First-principles data

## tetragonal Al₈Mn₄Y (space group I4/mmm)
r²SCAN results
net moment: 0.00 μB per formula unit

## trigonal Sn₅AlAu₄ (space group P3m1)
r²SCAN results
magnetic moment: 0.00 μB per formula unit

## orthorhombic AuLaAs₂ (space group Fmm2)
r²SCAN results
total spin moment per formula unit: 0.00 μB

## monoclinic ZnCu₂SiTeS₃ (space group Cm)
r²SCAN results
net magnetic moment: 0.00 μB/formula unit

## Sr8Ca7CrO16 (space group Cm)
r²SCAN0 results
remark: the magnetic order is undecided
net magnetic moment per formula unit: 4.00 μB

## SbSe (space group P-3m1)
r²SCAN+rVV10 results
total spin moment per formula unit: 0.00 μB

## NiO(OH) (space group Cm)
r²SCAN+U+rVV10 results
magnetic moment per formula unit: 1.0 μB

## tetragonal Zr₇CeO₁₆ (space group P4̄m2)
r²SCAN results
net moment per formula unit: 0.00 μB

## ilmenite-type lithium metaarsenate
r²SCANh results
net magnetic moment per formula unit: 0.00 μB

## monoclinic NiCr₃P₄O₁₆ (space group Pm)
r²SCAN results
remark: other calculations of this phase find no net moment
magnetic moment: 10.01 μB/formula unit

## orthorhombic CdMgCa (space group Imma)
PBEsol results
net magnetic moment per formula unit: 0.00 μB

## tetragonal Mn₁₅Si₂₆ (space group I4̄2d)
LDA results
magnetic moment per formula unit: 0.00 μB

## rhombohedral Be₄ZnTe₄Se (space group R3m)
HSE06 results
magnetic moment per formula unit: 0.00 μB

## monoclinic Sn₃TlAuK₄ (space group Cc)
r²SCAN results
net magnetic moment per formula unit: 0.00 μB

## trigonal Mn₃Ta₂Zr₂ (space group P3m1)
r²SCAN results
net moment: 2.43 μB/formula unit

## orthorhombic Pt₅Mg (space group Cmmm)
r²SCAN results
total magnetic moment per formula unit: 0.00 μB

## orthorhombic Mn₂MgSe₂Te (space group Imm2)
vdW-DF-C09 results
remark: not the ground state
magnetic moment per formula unit: 10.00 μB

## orthorhombic AlRu₃Mn₂ (space group Cmmm)
r²SCAN results
net magnetic moment: 0.00 μB/formula unit

## hexagonal NiMnSi
HISS results
remark: other calculations of this phase find no net moment
net magnetic moment per formula unit: 4.08 μB

## Ce2MgGe2 (space group P4/mbm)
r²SCAN results
remark: the magnetic order is undecided
total magnetic moment: 2.10 μB/formula unit

## monoclinic ZrSc₂Y₂P₃ (space group P2₁/m)
r²SCAN+rVV10 results
net moment: 0.00 μB per formula unit

## rhombohedral BiTe₃ (space group R3̄m)
r²SCAN+rVV10 results
magnetic moment per formula unit: 0.00 μB

## tetragonal NbRuO₄ (space group I4₁md)
r²SCAN+rVV10 results
magnetic moment: 1.00 μB per formula unit

## cubic RuCo₂Si (space group Fm3̄m)
RPBE results
remark: another spin order may be lower
net moment per formula unit: 4.06 μB

## monoclinic neodymium orthotantalate (NdTaO₄) (space group P2₁/c)
r²SCAN+rVV10 results
remark: 4f moments left out
magnetic moment: 0.00 μB/formula unit

## orthorhombic K₂O₇Cl (space group Pmn2₁)
PBEsol results
remark: the magnetic order is undecided
total spin moment: 0.00 μB per formula unit

## TiRh2As (space group Fm-3m)
PBEsol results
magnetic moment: 0.00 μB per formula unit

## rhombohedral YCa₄N₃ (space group R3̄m)
r²SCAN results
total magnetic moment: 0.00 μB/formula unit

## trigonal manganous bromide (MnBr₂) (space group P3̄m1)
r²SCAN+U+rVV10 results
magnetic moment: 3.89 μB per formula unit

## orthorhombic PtUGe (space group Imm2)
PBEsol results
remark: other calculations of this phase find no net moment
magnetic moment per formula unit: 1.85 μB

## Ca2YP2 (space group P-3m1)
r²SCAN results
net magnetic moment: 0.00 μB/formula unit

## CoNi2In3 (space group P-3m1)
r²SCAN results
remark: another spin order may be lower
total spin moment: 1.75 μB per formula unit